Calculated properties

Sc3MgIn4 (114) surface [I4/mmm], Sc3MgIn4 termination above Sc3MgIn4; r²SCAN; outward shift δz of outer In atoms with respect to mid-slab: 0.10 Å; outward shift δz of outer Mg atoms with respect to mid-slab: 0.14 Å
Ba2CrRuO6 [R-3m]; r²SCAN; shear modulus of elasticity: 57 GPa; elastic modulus: 147 GPa
Ba4PtIn [P21/m]; r²SCAN; product of resistivity and electron mean free path along the least favourable axis: 44.8 ×10⁻¹⁶ Ω m²
Li5MoO5 [C2/m]; r²SCAN; average volume per atom: 9.4 A^3/atom
Cd4SnS4Se (11-20) surface [R3m], t_film = 3.9 Å; LDA (remark: doubtful: it includes the strain energy of another functional's geometry); surface energy: 0.45 J/m^2
CsCaCuF6 [Imma]; r²SCAN; minimum copper–fluorine bond distance d_min: 1.88 Å; minimum calcium–fluorine bond distance d_min: 2.20 Å; minimum cesium–fluorine bond distance d_min: 3.01 Å
PuPtHg [Cmcm]; r²SCAN; Pu 6d projected DOS at the Fermi level (states/eV per Pu atom): 0.48; Pu 5f projected DOS at the Fermi level (states/eV per Pu atom): 0.96; Pt 5d projected DOS at the Fermi level (states/eV per Pt atom): 0.088; Hg 5d projected DOS at the Fermi level (states/eV per Hg atom): 0.011
KClF2 [R-3m]; r2SCAN+D4; static dielectric constant ε_0: 5.9
BaMg2BiSb [P3m1]; r2SCAN+rVV10 shifted to the HSE06 gap; calculated optical absorption onset relative to E_g: 0.43 eV; direct absorption onset at α = 10 μm⁻¹: 2.03 eV; α_dir(589 nm): 17 per μm; ideal solar conversion efficiency of a 0.5 micron thick PV cell without phonon-assisted absorption: 20.3 %
Ba2SrSeO6 [Fm-3m]; r2SCAN+rVV10; average volume per atom: 14.5 A^3/atom
Y2Ni3AuGe4 [P-4m2]; r²SCAN; unscreened free-electron (Drude) plasma energy: 4.92 eV; minimum principal-axis bare plasma energy ħω_p,min: 4.22 eV; lowest-energy plasmon: 16.40 eV; −Re(ε)/Im(ε) at a wavelength of 633 nm: 0.14; solar absorptance α_s (opaque): 43 %; visible light transmittance of a 10 nm film: 33 %
ordered Ga0.5Al0.5Te0.125Se0.875 [P3m1], -0.75% (0001) biaxial strain; PET-MAD-S 1.6+D3(BJ) (machine-learned potential); strain energy per atom: 1.036 meV per atom; average in-plane stress (tensile positive): -0.893 GPa
MnIn2Br4 [Fddd]; r2SCAN+U+rVV10; highest spin moment in any atom-centred sphere: 4.40 μB
TlMnPuSe3 [Cmcm]; r2SCAN+rVV10; energy separation to the next valence band of the same spin: 0.00 eV
CuPd(110) on RuO2(110) (rutile structure); r2SCAN+rVV10; W_sep: 1.82 J/m^2; interfacial work of adhesion (bounded above by 2γ of the metal): 1.82 J/m^2; wetting angle θ: 94 deg; equilibrium interface separation d_eq: 1.54 Å
SrGe3Cl8 [Cm]; r2SCAN+rVV10; electron effective mass along the b axis: 0.30 m₀; effective electron mass at 9° to the ab-plane normal: 4.7 m₀; electron effective mass at 9° from the a axis: 25 m₀
KAgPo [P4/nmm]; PBEsol+D3(BJ)-ATM+SOC; average volume per atom: 29.5 A^3/atom
Sr5Sn2P6 [Pbam], p-type conduction; HSE06 + spin-orbit coupling; thermopower at 900 K for a doping level of 1e+18 cm⁻³: 603 μV/K; thermopower at 900 K for a doping level of 1e+19 cm⁻³: 458 μV/K; thermopower at 900 K for a doping level of 1e+20 cm⁻³: 262 μV/K; thermopower at 900 K for a doping level of 1e+21 cm⁻³: 83 μV/K
BaLaAg5Al5 [Pmmm]; r²SCAN; Ba-site V_zz: 5.77 ×10²¹ V/m²; quadrupole asymmetry parameter for barium: 0.59; modulus of the barium nuclear quadrupole coupling e²Qq/h: 32.9 MHz; highest zero-field quadrupole resonance frequency of the Ba nuclei: 17.4 MHz; La-site V_zz: -3.57 ×10²¹ V/m²; quadrupole asymmetry parameter for lanthanum: 0.69
Ba2CuGa3Sn4 [P-4m2]; r²SCAN; Ba 5d projected DOS at the Fermi level (states/eV per Ba atom): 0.24; Cu 3d projected DOS at the Fermi level (states/eV per Cu atom): 0.081; Ga 4s projected DOS at the Fermi level (states/eV per Ga atom): 0.091; Ga 4p projected DOS at the Fermi level (states/eV per Ga atom): 0.21; Sn 5s projected DOS at the Fermi level (states/eV per Sn atom): 0.063; Sn 5p projected DOS at the Fermi level (states/eV per Sn atom): 0.33
half-Heusler TaPtGa; r2SCAN + spin-orbit coupling (remark: The undoped crystal's own electrons and holes change the coefficient by 10 μV/K or more up to 10¹⁸ per cm³ at 900 K, and the second set's often at heavier doping and lower temperature too. Those values hang on the gap, and on giving electrons and holes the same relaxation time. HSE06 gives these bands a gap of 1.49 eV); intrinsic Seebeck coefficient at 600 K: -163 μV/K; intrinsic Seebeck coefficient at 900 K: -123 μV/K
Pb(XeF2)3(PF6)2 [C2/m]; r2SCAN+rVV10 shifted to the HSE06 gap; long-wavelength limit of the optical refractive index n_∞: 1.62; electronic contribution to the dielectric constant: 2.62; index of refraction n for 589 nm light: 1.65; long-wavelength Δn: 0.124; birefringence at a wavelength of 589 nm: 0.136; constringence: 29
RhIr3Al4 [I4/mmm]; r²SCAN; imaginary part of the interband dielectric function at 3 eV: 12; imaginary part of the interband dielectric function at 5 eV: 7.2
Pt5Cu7 [C222]; r²SCAN; Bader partial charge averaged over Pt sites: -0.40 e; Bader partial charge averaged over Cu sites: 0.29 e